Computed values

Nb3Co8Al [Pmmm]
functional: DFT (r2SCAN)
remark: doubtful
unit cell volume (12 atoms): 146.8 Å³

Ni₁₀CsGe₆ [P4/mmm]
functional: DFT (r2SCAN)
conventional cell volume: 307.5 Å³
number of formula units Z: 1
volume per atom: 18.09 Å³

SnNi₄Sc [F4̄3m]
functional: DFT (r2SCAN)
cell volume V (24 atoms): 319.2 Å³

InZn₄P [F4̄3m]
functional: hybrid DFT (HSE06)
volume of the unit cell: 1436 Å³
number of atoms in the cell: 24

double perovskite WCdBa₂O₆
functional: DFT (r2SCAN)
conventional cell volume (Z = 4): 584.8 Å³

MgLa2SnO6 [R-3]
functional: DFT (PBEsol)
unit cell volume (hexagonal axes, 30 atoms): 382.9 Å³

Li3ScI6 [P31m]
functional: DFT (r2SCAN)
unit cell volume: 359.4 Å³
number of formula units Z: 1
volume per atom: 35.94 Å³

MnAg4Sn [R3m]
functional: DFT (PBEsol)
unit cell volume (hexagonal axes): 332.8 Å³
number of atoms in the cell: 18
volume per atom: 18.49 Å³

SiSnGe₂O₈ [Imm2]
functional: DFT (r2SCAN)
cell volume V: 230.5 Å³
number of atoms in the cell: 24
volume per atom: 9.605 Å³

In₅Ag [P6̄2m]
functional: DFT (r2SCAN)
cell volume V (6 atoms): 147.3 Å³

Ti₃ZrHf₂H₆ [Pm]
functional: vdW-DF-cx
unit cell volume (12 atoms): 134.0 Å³

InSc₃YN₅ [Cmcm]
functional: PET-OMat-S (machine-learned potential)
conventional cell volume: 501.9 Å³
number of formula units Z: 4